DFT results

formula & space group & system & functional & computed minimum direct band gap [eV] \\
\hline
C$_5$H$_4$N$_2$O$_3$Se$_2$ & P$\bar{1}$, no. 2 & at 1.5 gigapascals & HSE06+D3 & 3.202 \\